Computed values

At the r2SCAN+rVV10 level, orthorhombic Cs2KAuO (Cmcm, no. 63) shows a magnetic moment per atom of 0.0 Bohr magnetons per atom.